At the DFT (LDA) level, CdNiC2O6 [R-3] (-2% biaxial strain in the (0001) plane) shows a magnetization M of 0.20 μ_B/atom.
At the SOGGA11 level, tetragonal Fe-Al-Sn compound FeAlSn [I4mm] shows a magnetization M of 0.33 μ_B/atom.
According to DFT (r2SCAN), layered double perovskite SnCuLa2O6 has a magnetization M of 0.00 μ_B/atom.
According to r2SCAN+U+rVV10, hexagonal rubidium cobalt trichloride [P63/mmc] has a magnetization M of 0.00 μ_B/atom.